T′-phase lanthanum copper oxide
functional: DFT (r2SCAN)
shear modulus μ: 64.9 GPa
E-modulus: 169 GPa
negative ratio of transverse to axial strain: 0.30
calculated density: 6.69 g/cc
bulk modulus of elasticity: 138 GPa
Ranganathan–Ostoja-Starzewski anisotropy index: 0.72
observed: La2CuO4 (Cmce): shear modulus 62.92 GPa (ceramic, corrected to zero porosity), Young's modulus 152 GPa (ceramic, corrected to zero porosity), density 7.03 g/cm³ (single crystal, annealed in N2); La2CuO4 (orthorhombic, Cmce): bulk modulus 150 GPa (powder, energy-dispersive synchrotron X-ray diffraction)

trigonal Ca2Bi2Se5 (P-3m1, No. 164)
functional: r²SCAN+rVV10
mean Ca on-site force constant: 80 N/m
mean Bi on-site force constant: 92 N/m
mean Se on-site force constant: 79 N/m

orthorhombic BaLaAuS2Se (Cmcm, No. 63)
functional: DFT-PBEsol
CBM effective mass: 0.74 m_e

MgTi2O4 (Fd-3m)
functional: DFT-PBEsol
calculated band gap E_g: 0.00 eV

HgAs2O6 (P-31m), temperature: 300, grain: 50, mass of: Hg, mass: 24.0
functional: Boltzmann equation in PET-MAD, on a structure that the potential relaxed and DFT didn't, with Hg's mass set to 24
average lattice thermal conductivity at 300 K from the Boltzmann transport equation (machine-learned potential, mass of one element changed): 13.80 W/m-K
lattice thermal conductivity along the most conductive direction at 300 K from the Boltzmann transport equation (machine-learned potential, atomic mass of one element changed): 17.95 W/m-K
lattice thermal conductivity along the least conductive direction at 300 K (BTE, machine-learned potential, atomic mass of one element changed): 5.50 W/m-K
κ_lat anisotropy (max/min) at 300 K from the phonon BTE using an ML potential, with mass substitution on one element: 3.27
average isotopically pure lattice thermal conductivity at 300 K (BTE, machine-learning potential, atomic mass of one element changed): 13.81 W/m-K
average phonon linewidth-to-frequency ratio at 300 K from the Boltzmann transport equation using a machine-learned potential with the mass of one element altered: 1.28 %

tetragonal Hf2Pd3Cu (P4mm, No. 99)
functional: DFT (r2SCAN)
N(E_F) with SOC: 0.30 per eV per atom

tetragonal CuHg2GaTe4 (I-42m, No. 121)
functional: r²SCAN+rVV10
formation energy per atom: -0.23 eV atom⁻¹

tetragonal Ti2WRh (P4/mmm, No. 123)
functional: DFT (r2SCAN)
compression modulus: 207 GPa

Pb3Hf2SnO9 (P3m1)
functional: DFT-PBEsol
volume: 14.1 Å³/atom

monoclinic Li4CoCrO6 (C2, No. 5)
functional: r²SCAN+U shifted to the HSE06 gap
n(0): 2.30
ε_inf: 5.28
589 nm refractive index: 2.46
zero-frequency electronic birefringence Δn(0): 0.268
double refraction for 589 nm light: 0.324
threshold energy for direct absorption of 1 per micrometer: 2.41 eV

wurtzite gallium mononitride (P6_3mc, No. 186)
functional: DFT (r2SCAN)
remark: signs depend on the cell's orientation
d33 (SHG): 3.55 pm/V
d31 (SHG): -2.32 pm/V

triclinic C11H15N3O3S (P-1, No. 2)
functional: hybrid DFT (HSE06)
calculated minimum direct band gap: 4.24 eV
calculated band-gap energy (incl. SOC): 4.06 eV

orthorhombic Rh5AgSn2 (Cmmm, No. 65)
functional: DFT (r2SCAN)
volume: 15.5 Å³/atom

monoclinic Cu8O7 (Cm, No. 8), temp. 600 K
functional: DFT (r2SCAN)
phonon frequency at which cumulative κ_lat reaches 50% of the total: 56 cm^-1
phonon frequency at which cumulative κ_lat reaches 90% of the total: 142 cm^-1

Al2O3, O migration by the vacancy mechanism, corundum, charge +2
functional: hybrid DFT (HSE06)
remark: not checked against measurements
1NN hop barrier (d = 2.53 Å): 0.98 eV

NbFe4Cu (F-43m)
functional: DFT (r2SCAN)
closest Fe–Fe contact distance: 2.38 Å
nearest-neighbour bond length d(Fe–Cu): 2.79 Å
nearest-neighbour bond length d(Nb–Fe): 2.79 Å

orthorhombic HfNb2CN2 (Immm, No. 71), lattice fixed to that of HfZr2CN2
functional: DFT-PBEsol
average DOS within approximately ±0.2 eV of the Fermi level: 0.410 states/eV per atom
direction-averaged ω_p: 5.949 eV
(ρλ)_avg over directions: 9.329 10⁻¹⁶ Ω m²

hexagonal ordered NiIn0.5Al0.5 (P6_3/mmc, No. 194)
functional: DFT (r2SCAN)
plasma frequency: 5.87 eV
Fermi-surface rms average of v_F: 6.66 ×10⁵ m/s
resistivity–mean free path product (ρλ): 9.71 ×10⁻¹⁶ Ω m²
plasma frequency along the direction where it is lowest: 5.16 eV
maximum plasma frequency: 6.19 eV
product of bulk resistivity and mean free path (ρ_0λ) along the optimal axis: 9.02 ×10⁻¹⁶ Ω m²

trigonal CsGeBiBr6 (P312, No. 149)
functional: hybrid DFT (HSE06)
lowest optical-branch frequency at the BZ center (negative for an imaginary mode): -40.47 cm^-1

P42/mnm MgF2(100) on R-3m NiBr2(0001)
functional: r²SCAN+rVV10
work of separation W_sep: 0.193 J m-2
minimum atom–atom distance between film and substrate: 3.17 Å
interface dipole: 0.222 eV

ZrTi2B2 (I4/mmm)
functional: LDA+SOC
remark: doubtful: it includes the strain energy of another functional's geometry
formation energy per atom: -0.55 eV atom⁻¹

LiHgVO4 (P-421m)
functional: r²SCAN+rVV10
net magnetization: 0.00 μB/atom

Fm-3m PbSe(110) on C2/m CuNbO3(110)
functional: r²SCAN+rVV10 with HSE06 band edges
valence-band offset (PbSe minus CuNbO3): 1.15 eV

low-temperature clinopyroxene LiCrSi2O6
functional: r²SCAN+U
electron DOS effective mass: 12 m_e
N_C (300 K): 1e+21 cm^-3
energy distance to the next-lowest conduction band with the same spin orientation: 0.00 eV
hole eff. mass: 13 m_e
hole density-of-states effective mass: 12 m_e
effective density of states in the valence band at 300 K: 1.1e+21 cm^-3

Ag2ZnF4 (Pbam)
functional: DFT (r2SCAN)
avg. Bader vol. (Ag): 17.8 Å^3
avg. Bader vol. (Zn): 8.5 Å^3
avg. Bader vol. (F): 12.0 Å^3

monoclinic FeTaNb2Se10 (Pm, No. 6)
functional: r²SCAN+rVV10
mean Bader effective charge Q_B of Fe: 0.75 e
mean Bader effective charge Q_B of Ta: 1.74 e
mean Bader effective charge Q_B of Nb: 1.65 e
mean Bader effective charge Q_B of Se: -0.58 e

trigonal BaPb2N2 (P-3m1, No. 164)
functional: BEEF-vdW
lowest optical-branch frequency at the BZ center (negative for an imaginary mode): 40.77 cm^-1

tetragonal Cs2RbCd2Br7 (I4/mmm, No. 139)
functional: r²SCAN+rVV10
ΔE_hull: 22 meV per atom
atomization energy per atom: 2.84 eV atom⁻¹
calculated density: 4.44 g/cc

trigonal SrCd2As2 (P-3m1, No. 164), negative charge carriers (e⁻)
functional: HSE06 + spin-orbit coupling
Seebeck coefficient α for a doping density of 1e+18/cm³ at 300 K: -191 μV/K
Seebeck coefficient α for a doping density of 1e+19/cm³ at 300 K: -77 μV/K
Seebeck coefficient α for a doping density of 1e+20/cm³ at 300 K: -45 μV/K

orthorhombic Ca3Zn11 (Immm, No. 71)
functional: DFT (r2SCAN)
absorption cross section per unit volume of a small sphere in water from 400 to 700 nm: 15 μm²/μm³
absorption cross section per unit volume of a small sphere in water from 700 to 1350 nm: 3.3 μm²/μm³

tetragonal Np2Se5 (P4_2/nmc, No. 137)
functional: DFT (r2SCAN)
plasma frequency: 3.94 eV
Fermi-surface rms average of v_F: 4.65 ×10⁵ m/s
resistivity–mean free path product (ρλ): 25.1 ×10⁻¹⁶ Ω m²
plasma frequency along the direction where it is lowest: 0.72 eV
maximum plasma frequency: 4.80 eV
product of bulk resistivity and mean free path (ρ_0λ) along the optimal axis: 18.0 ×10⁻¹⁶ Ω m²

trigonal HfZr2S6 (P-3m1, No. 164)
functional: hybrid DFT (HSE06)
calculated smallest direct gap: 1.017 eV